First-principles data

Formula	Symmetry	Functional	Result
BaAuSeF	Cmme	r²SCAN	rms displacement along one axis (F, 0 K) 6.7 pm; rms displacement along one axis (F, 300 K) 11.9 pm; rms displacement along one axis (Se, 0 K) 4.5 pm; rms displacement along one axis (Se, 300 K) 11.8 pm; rms displacement along one axis (Ba, 0 K) 3.9 pm; rms displacement along one axis (Ba, 300 K) 10.4 pm
CuCd2GaSe4	I-42m	r²SCAN	rms displacement along one axis (Cu, 0 K) 5.6 pm; rms displacement along one axis (Cu, 300 K) 14.3 pm; rms displacement along one axis (Ga, 0 K) 4.5 pm; rms displacement along one axis (Ga, 300 K) 10.8 pm; rms displacement along one axis (Se, 0 K) 4.4 pm; rms displacement along one axis (Se, 300 K) 11.0 pm
B1 cadmium(II) sulfide	-	r²SCAN	rms displacement along one axis (S, 0 K) 5.7 pm; rms displacement along one axis (S, 300 K) 11.1 pm; rms displacement along one axis (Cd, 0 K) 4.3 pm; rms displacement along one axis (Cd, 300 K) 10.5 pm
MgCd4O5	I-4	r²SCAN	rms displacement along one axis (O, 0 K) 5.8 pm; rms displacement along one axis (O, 300 K) 10.5 pm; rms displacement along one axis (Mg, 0 K) 5.1 pm; rms displacement along one axis (Mg, 300 K) 9.4 pm; rms displacement along one axis (Cd, 0 K) 4.2 pm; rms displacement along one axis (Cd, 300 K) 11.0 pm